Formula, Symmetry, Theory, Unit-cell volume (hexagonal axes) [Å³], Number of atoms in the cell
CuCNTe, No. 160, PBEsol+D3(BJ), 263.8, 12